Calculated properties

Task: estimate the r2SCAN result for Lu₃TaO₇ (space group #20).
Answer: K/G 1.76, vl 5.40 km/s, shear sound velocity 3.07 km/s, mean sound speed 3.41 km/s, θ_Debye 435 K and κ_min 1.2 W/mK

Q: What does r2SCAN+rVV10 give for NiPt₃O₈ (space group #166)?
A: The K/G is 1.77, the vl is 4.09 km/s, the shear sound velocity is 2.32 km/s, the mean sound speed is 2.58 km/s, the θ_Debye is 342 K and the κ_min is 0.96 W/mK.

Q: What does r2SCAN give for Zn2Ti3O8 (space group R-3m)?
A: The K/G is 2.62, the vl is 7.16 km/s, the shear sound velocity is 3.60 km/s, the mean sound speed is 4.04 km/s, the θ_Debye is 538 K and the κ_min is 1.6 W/mK.

Task: estimate the r2SCAN+rVV10 result for C₁₈H₈N₂ (space group #14).
Answer: K/G 2.00, vl 3.74 km/s, shear sound velocity 2.05 km/s, mean sound speed 2.28 km/s, θ_Debye 305 K and κ_min 0.88 W/mK

Task: estimate the r2SCAN result for BaMgB2O5 (space group C2).
Answer: K/G 2.16, vl 5.09 km/s, shear sound velocity 2.72 km/s, mean sound speed 3.04 km/s, θ_Debye 384 K and κ_min 1.1 W/mK

Task: estimate the r2SCAN+rVV10 result for Cs₂Se₃ (space group #36).
Answer: K/G 1.92, vl 2.34 km/s, shear sound velocity 1.30 km/s, mean sound speed 1.45 km/s, θ_Debye 129 K and κ_min 0.25 W/mK

Task: estimate the r2SCAN result for TiPo (space group #194) (remark: metallic, and in good metals electrons carry most of the heat).
Answer: K/G 1.82, vl 3.31 km/s, shear sound velocity 1.86 km/s, mean sound speed 2.07 km/s, θ_Debye 208 K and κ_min 0.44 W/mK

Q: What does r2SCAN give for SrPd₂Au (space group #166) (remark: metallic, and in good metals electrons carry most of the heat)?
A: The K/G is 2.70, the vl is 3.84 km/s, the shear sound velocity is 1.91 km/s, the mean sound speed is 2.15 km/s, the θ_Debye is 235 K and the κ_min is 0.58 W/mK.

Task: estimate the r2SCAN result for SrCu₆Sb₂ (space group #123) (remark: metallic, and in good metals electrons carry most of the heat).
Answer: K/G 3.26, vl 3.64 km/s, shear sound velocity 1.70 km/s, mean sound speed 1.92 km/s, θ_Debye 217 K and κ_min 0.57 W/mK

Task: estimate the r2SCAN result for Mn₃Ru (space group #71) (remark: metallic, and in good metals electrons carry most of the heat).
Answer: K/G 2.15, vl 5.12 km/s, shear sound velocity 2.74 km/s, mean sound speed 3.06 km/s, θ_Debye 380 K and κ_min 1.0 W/mK

Task: estimate the r2SCAN+U result for CoFe₃Cr₂(PO₄)₆ (space group #146).
Answer: K/G 2.59, vl 8.20 km/s, shear sound velocity 4.14 km/s, mean sound speed 4.64 km/s, θ_Debye 609 K and κ_min 1.8 W/mK

Q: What does r2SCAN+rVV10 give for C₁₇H₁₆N₂S (space group #2)?
A: The K/G is 2.10, the vl is 3.99 km/s, the shear sound velocity is 2.15 km/s, the mean sound speed is 2.40 km/s, the θ_Debye is 335 K and the κ_min is 1.0 W/mK.

Q: What does r2SCAN give for WRuB (space group #62) (remark: metallic, and in good metals electrons carry most of the heat)?
A: The K/G is 1.93, the vl is 6.32 km/s, the shear sound velocity is 3.50 km/s, the mean sound speed is 3.90 km/s, the θ_Debye is 512 K and the κ_min is 1.4 W/mK.

Task: estimate the r2SCAN+rVV10 result for Ba₁₂Pt₅Ag (space group #12) (remark: metallic, and in good metals electrons carry most of the heat).
Answer: K/G 2.40, vl 2.06 km/s, shear sound velocity 1.06 km/s, mean sound speed 1.19 km/s, θ_Debye 99 K and κ_min 0.18 W/mK

Task: estimate the r2SCAN result for Sc2ZrNi3 (space group Cmmm) (remark: metallic, and in good metals electrons carry most of the heat).
Answer: K/G 2.69, vl 5.41 km/s, shear sound velocity 2.70 km/s, mean sound speed 3.03 km/s, θ_Debye 358 K and κ_min 0.95 W/mK

Q: What does r2SCAN give for Sr₂Pd₄CuSn₃ (space group #115) (remark: metallic, and in good metals electrons carry most of the heat)?
A: The K/G is 5.23, the vl is 3.69 km/s, the shear sound velocity is 1.44 km/s, the mean sound speed is 1.63 km/s, the θ_Debye is 173 K and the κ_min is 0.46 W/mK.

Q: What does r2SCAN give for MgGaF₅ (space group #19)?
A: The K/G is 1.92, the vl is 5.58 km/s, the shear sound velocity is 3.09 km/s, the mean sound speed is 3.45 km/s, the θ_Debye is 459 K and the κ_min is 1.3 W/mK.

Task: estimate the r2SCAN result for half-Heusler ScPtSb.
Answer: K/G 2.06, vl 4.67 km/s, shear sound velocity 2.54 km/s, mean sound speed 2.83 km/s, θ_Debye 304 K and κ_min 0.70 W/mK

Q: What does r2SCAN give for hcp europium (remark: metallic, and in good metals electrons carry most of the heat)?
A: The K/G is 2.10, the shear sound velocity is 1.07 km/s and the κ_min is 0.19 W/mK.
Experimentally, Eu (Im-3m) has a transverse speed of sound of 1.237 km/s (293 K).

Q: What does r2SCAN give for Mg₃Ni₂In₂ (space group #166) (remark: metallic, and in good metals electrons carry most of the heat)?
A: The K/G is 2.26, the vl is 4.60 km/s, the shear sound velocity is 2.43 km/s, the mean sound speed is 2.71 km/s, the θ_Debye is 310 K and the κ_min is 0.78 W/mK.

Task: estimate the r2SCAN result for ScFe3C (space group Pm-3m) (remark: metallic, and in good metals electrons carry most of the heat).
Answer: K/G 1.69, vl 5.64 km/s, shear sound velocity 3.24 km/s, mean sound speed 3.60 km/s, θ_Debye 469 K and κ_min 1.3 W/mK

Q: What does r2SCAN give for ErAl3 (space group Pm-3m) (remark: metallic, and in good metals electrons carry most of the heat)?
A: The K/G is 1.18, the vl is 5.76 km/s, the shear sound velocity is 3.63 km/s, the mean sound speed is 4.00 km/s, the θ_Debye is 449 K and the κ_min is 1.0 W/mK.

Task: estimate the r2SCAN result for MnPdAu₂ (space group #119) (remark: metallic, and in good metals electrons carry most of the heat).
Answer: K/G 3.11, vl 3.87 km/s, shear sound velocity 1.84 km/s, mean sound speed 2.06 km/s, θ_Debye 243 K and κ_min 0.66 W/mK

Q: What does r2SCAN+U give for elpasolite Cs₂KCrF₆?
A: The K/G is 1.99, the vl is 3.99 km/s, the shear sound velocity is 2.19 km/s, the mean sound speed is 2.44 km/s, the θ_Debye is 276 K and the κ_min is 0.67 W/mK.